Calculated properties

[r2SCAN shifted to the HSE06 gap] Cs2Al(NO3)5 in P3121: refractive index at 589 nm (across c) = 1.63, refractive index at 589 nm (along c) = 1.52
[r2SCAN+U shifted to the HSE06 gap] CrTiSbO6 in P42nm: refractive index at 589 nm (across c) = 2.19, refractive index at 589 nm (along c) = 2.34
[r2SCAN+rVV10 shifted to the HSE06 gap] CuIn3Se5 in P1: refractive index at 589 nm (at 34° from c) = 3.00, refractive index at 589 nm (at 10° from a) = 3.07, refractive index at 589 nm (nearly perpendicular to the ac plane) = 3.14
[r2SCAN shifted to the HSE06 gap] GdAuO3 in Pbcm: refractive index at 589 nm (along a) = 2.19, refractive index at 589 nm (along b) = 2.33, refractive index at 589 nm (along c) = 2.54
[r2SCAN shifted to the HSE06 gap] Li10PbSi2O10 in C2/m: refractive index at 589 nm (along b) = 1.77, refractive index at 589 nm (at 36° from a) = 1.78, refractive index at 589 nm (at 46° from c) = 1.84
[r2SCAN shifted to the HSE06 gap] Li4ZnTeO6 in C2: refractive index at 589 nm (nearly perpendicular to the ab plane) = 1.81, refractive index at 589 nm (along b) = 1.83, refractive index at 589 nm (at 4° from a) = 1.83
[r2SCAN] Hf2TiSe3Te3 in P3m1: refractive index at 589 nm = 2.957, refractive index at 193 nm = 1.852, extinction coefficient at 193 nm = 1.788
[r2SCAN+U shifted to the HSE06 gap] Na2Ce2Cl7 in Imm2: refractive index at 589 nm (along a) = 1.17, refractive index at 589 nm (along b) = 1.84, refractive index at 589 nm (along c) = 1.68